Simulation summary

AlCuLaGe2 [I-4m2] / DFT (r2SCAN) / abs(CQ) for Cu: 6.54 MHz / highest Cu NQR frequency: 3.27 MHz / main component Vzz of the EFG tensor at Al: -0.27 ×10²¹ V/m² / η of the EFG at Al: 0.00 / abs(CQ) for Al: 0.942 MHz / highest Al NQR frequency: 0.282 MHz
CaSrTeSe [R3m] / r2SCAN+rVV10 / abs(CQ) for Ca: 0.249 MHz / highest Ca NQR frequency: 0.053 MHz / main component Vzz of the EFG tensor at Te: 4.00 ×10²¹ V/m² / η of the EFG at Te: 0.00 / main component Vzz of the EFG tensor at Se: -2.40 ×10²¹ V/m² / η of the EFG at Se: 0.00
LaAsO4 [I41/amd] / DFT (r2SCAN) / abs(CQ) for As: 25.3 MHz / highest As NQR frequency: 12.6 MHz / main component Vzz of the EFG tensor at O: 12.6 ×10²¹ V/m² / η of the EFG at O: 0.05 / abs(CQ) for O: 7.83 MHz / highest O NQR frequency: 2.35 MHz
SrScO4B [Pnma] / DFT (r2SCAN) / abs(CQ) for Sc: 26.9 MHz / highest Sc NQR frequency: 5.75 MHz / main component Vzz of the EFG tensor at B: 2.71 ×10²¹ V/m² / η of the EFG at B: 0.15 / abs(CQ) for B: 2.66 MHz / highest B NQR frequency: 1.33 MHz
SrPd2Bi2 [C2/m] / r2SCAN+rVV10 / abs(CQ) for Pd: 52.8 MHz / highest Pd NQR frequency: 15.5 MHz / main component Vzz of the EFG tensor at Bi: 46.8 ×10²¹ V/m² / η of the EFG at Bi: 0.16 / abs(CQ) for Bi: 478 MHz / highest Bi NQR frequency: 79.5 MHz
Mg2NaKSi4O10F2 [C2/m] / DFT (r2SCAN) / abs(CQ) for Na: 1.56 MHz / highest Na NQR frequency: 0.780 MHz / main component Vzz of the EFG tensor at Mg: -0.36 ×10²¹ V/m² / η of the EFG at Mg: 0.01 / abs(CQ) for Mg: 1.74 MHz / highest Mg NQR frequency: 0.522 MHz
Ni2AlO2(BO3) [Pbam] / r2SCAN+U / abs(CQ) for B: 2.61 MHz / highest B NQR frequency: 1.31 MHz
Mg3Ga2Al [Ibam] / DFT (r2SCAN) / abs(CQ) for Al: 1.93 MHz / highest Al NQR frequency: 0.549 MHz